Calculated properties

Task: estimate the DFT (r2SCAN) result for As2 Ca1 Li2 Zn2 (R-3m).
Answer: magnetic moment 0.00 μB per formula unit

Task: estimate the r²SCAN+U+rVV10 result for Ni2 O14 Re2 Sn1 Te1 (P3).
Answer: total magnetic moment 0.00 μB per formula unit

Task: estimate the DFT (r2SCAN) result for Ba4 Cu5 Nd2 O14 Ta1 (P4/mmm) (remark: 4f moments left out).
Answer: total spin moment per formula unit 0.00 μB

Task: estimate the DFT (r2SCAN) result for KNa2LiGe2Si2 (Pnma).
Answer: total spin moment 0.00 μB/formula unit

Q: What does hybrid DFT (HSE06) give for As1 Mn2 Rb1 S1 (I4mm)?
A: The total spin moment per formula unit is 0.00 μB.

Q: What does DFT (r2SCAN) give for C48 Cs6 Mg1 (P6/mmm)?
A: The total magnetic moment is 0.00 μB per formula unit.

Q: What does hybrid DFT (HSE06) give for F1 Mn1 Se1 (P3m1)?
A: The total spin moment is 4.00 μB/formula unit.

Q: What does DFT (r2SCAN) give for Cd2 Co1 (Fddd) (remark: another spin order may be lower)?
A: The total magnetic moment is 1.31 μB per formula unit.

Q: What does PBE+U give for Cr3 Cu2 O7 (P21/m) (remark: another spin order may be lower)?
A: The total magnetic moment is 6.0 μB per formula unit.

Q: What does DFT (r2SCAN) give for Al2 Mg1 O6 Ti1 (R-3)?
A: The total spin moment per formula unit is 0.00 μB.

Q: What does DFT (r2SCAN) give for Be2 Ge1 Ti2 (Cmmm)?
A: The magnetic moment is 0.00 μB/formula unit.

Task: estimate the DFT (r2SCAN) result for Se2 Sn1 Y3 (C2/m).
Answer: total magnetic moment 0.00 μB per formula unit

Task: estimate the DFT (r2SCAN) result for ScTi2CuB4 (Pmm2).
Answer: total spin moment 0.00 μB per formula unit

Q: What does r²SCAN+D4 give for Br1 P1 Si1 (Pmn21)?
A: The total magnetic moment is 0.00 μB/formula unit.

Task: estimate the PBE+U result for B6 Co6 Eu1 Fe6 (R-3m) (remark: another spin order may be lower).
Answer: net magnetic moment 7.11 μB per formula unit

Task: estimate the DFT (r2SCAN) result for RbAcMo2O8 (I-4m2).
Answer: net moment 0.00 μB/formula unit